Crystal  Space group  Case  Theory  Mean specific surface energy [J/m^2]  Mean tensile surface stress averaged over in-plane directions [N/m]
Mn12Sm2P7(10-10) slab  P-6  Mn-terminated, with P and Sm beneath and, on the other side, MnP-terminated, with Mn beneath  r²SCAN  1.49  0.0